We ran PBEsol on Lu$_3$TiH$_8$ [Pm-3m] and found that its average linear thermal expansion coefficient at 300 K is 5.746 ppm/K, its average Grüneisen parameter at 300 K is 1.006, its heat capacity at constant pressure (300 K) is 124.8 J/(mol K) and its S_298.15 is 157.2 J/(mol K).